Calculated properties

r2SCAN+U predicts that CuZnW₂O₈ [P1] has a total magnetic moment per formula unit of 0.00 μB.

DFT (r2SCAN) predicts that ZnSc₅GaAl₄O₁₆ [P2/m] has a magnetic moment of 0.00 μB per formula unit.